Computed values

formula	symmetry	case	theory	result
SrFe2S4	I4/m	-	r2SCAN meta-GGA	net magnetic moment μ 0.00 μB per atom
(010)-oriented Ni3CuSn3 surface	No. 8	film 8.1 angstroms in thickness	HSE06 hybrid DFT	theoretical Eg 0.00 eV
C10H6N8	No. 14	-	r²SCAN+rVV10	electron effective mass me* along the b direction 1.7 m_0; electron m* (∥ c) 3.0 m_0
Ti3S4	No. 164	-	r2SCAN meta-GGA	transport spin polarization (negative if minority spins dominate) 0.00 %; smallest principal plasma frequency 2.15 eV; maximum plasma frequency over all directions 2.22 eV; electron mean free path–resistivity product λρ_0 20.1 10⁻¹⁶ Ω m²; resistivity times electron mean free path along the axis where the product is smallest 18.8 10⁻¹⁶ Ω m²; ρλ figure of merit along the least favorable axis 20.8 10⁻¹⁶ Ω m²